DFT results

1. monoclinic Rb3Ba10Cu2Nb15O50 [#6]: r²SCAN volume of the conventional unit cell (80 atoms) 1233 Å³
2. tetragonal PbSiS4 [#82]: optB88-vdW (remark: doubtful: it relaxed to a cell whose proportions differ from the given one's by over 8%) volume of the conventional unit cell 309.7 Å³, number of formula units Z 2, volume per atom 25.81 Å³
3. VCu3 [P63/mmc]: PET-OMat-S (machine-learned potential) volume of the conventional unit cell (Z = 2) 99.98 Å³
4. monoclinic BaAu4Sn4 [#12]: r²SCAN volume of the conventional unit cell 473.0 Å³, number of formula units Z 2
5. MgLi2SnTe4 [I-4]: GGA-PBEsol volume of the conventional unit cell (16 atoms) 515.0 Å³
6. hexagonal InGaTe3 [#194]: r²SCAN volume of the conventional unit cell 322.3 Å³, number of atoms in the cell 10
7. rhombohedral Ca2Cu3Sb [#166]: r²SCAN volume of the conventional unit cell (hexagonal axes, Z = 3) 345.9 Å³, volume per atom 19.21 Å³
8. monoclinic Cd4TeSe2S [#8]: SevenNet-l3i5 (machine-learned potential) volume of the conventional unit cell 974.1 Å³, number of atoms in the cell 32
9. monoclinic Sr2BaCaMg2P2As2 [#8]: GGA-PBEsol volume of the conventional unit cell 544.8 Å³, number of formula units Z 2
10. monoclinic Sn4PbHgSe6 [#12]: MACE-MPA-0 (machine-learned potential) volume of the conventional unit cell 659.7 Å³, number of formula units Z 2, volume per atom 27.49 Å³
11. Sc4AsSe3 [I4/mmm]: SevenNet-0 (machine-learned potential) volume of the conventional unit cell 331.9 Å³, number of formula units Z 2
12. orthorhombic Ca2SiSe4 [#62]: r²SCAN volume of the conventional unit cell (Z = 4) 793.5 Å³
13. rhombohedral HfSiC2 [#160]: r²SCAN volume of the conventional unit cell (hexagonal axes, Z = 12) 627.6 Å³, volume per atom 13.08 Å³
14. α-Na2B4O7 [#2]: vdW-DF2 volume of the conventional unit cell (52 atoms) 607.9 Å³
15. D022 VPd3 [I4/mmm]: GGA-PBEsol volume of the conventional unit cell (8 atoms) 112.1 Å³
16. hexagonal PaO2Cl [#194]: r2SCAN+rVV10 volume of the conventional unit cell (Z = 2) 134.9 Å³
17. B20 NiSi [#198]: SevenNet-0 (machine-learned potential) volume of the conventional unit cell 91.85 Å³, number of formula units Z 4, volume per atom 11.48 Å³
18. CaCuPd3Zn2 [Fmm2]: N12 volume of the conventional unit cell (Z = 4) 443.4 Å³, volume per atom 15.84 Å³
19. orthorhombic MnCr2TaO8 [#65]: r2SCAN+U volume of the conventional unit cell 243.4 Å³, number of formula units Z 2
20. rhombohedral CdZn4Se4Te [#160]: GGA-PBEsol volume of the conventional unit cell (hexagonal axes, 30 atoms) 736.0 Å³, volume per atom 24.53 Å³
21. tetragonal LaY2InN [#123]: GGA-PBEsol volume of the conventional unit cell 115.9 Å³, number of atoms in the cell 5
22. cubic MgLaYAl [#216]: r2SCAN-L volume of the conventional unit cell (16 atoms) 426.9 Å³
23. tetragonal CaPb4TeSe4 [#87]: r²SCAN volume of the conventional unit cell 601.5 Å³, number of atoms in the cell 20
24. B-Ta2O5 [C2/c]: r²SCAN volume of the conventional unit cell 336.8 Å³, number of atoms in the cell 28, volume per atom 12.03 Å³
25. cubic IrGaGe [#216]: SevenNet-l3i5 (machine-learned potential) volume of the conventional unit cell 209.9 Å³, number of atoms in the cell 12
26. orthorhombic PdTe4 [#53]: r2SCAN+rVV10 volume of the conventional unit cell 281.1 Å³, number of atoms in the cell 10
27. triclinic MgGaBSe2STe [#1]: GGA-PBEsol volume of the conventional unit cell 164.4 Å³, number of formula units Z 1
28. Cr2PdCu [P4/mmm]: HSE12 (remark: doubtful: it relaxed to a cell whose proportions differ from the given one's by over 8%) volume of the conventional unit cell (Z = 1) 59.72 Å³, volume per atom 14.93 Å³
29. monoclinic Pt8GeSi7 [#8]: optB88-vdW volume of the conventional unit cell 505.6 Å³, number of formula units Z 2
30. Cs2GaH3 [P63mc]: HSEsol volume of the conventional unit cell 299.4 Å³, number of formula units Z 2
31. monoclinic Y4ZrScZn6 [#12]: r²SCAN volume of the conventional unit cell 508.2 Å³, number of formula units Z 2
32. hexagonal BaCdCu [#187]: GGA-PBEsol volume of the conventional unit cell 83.73 Å³, number of atoms in the cell 3, volume per atom 27.91 Å³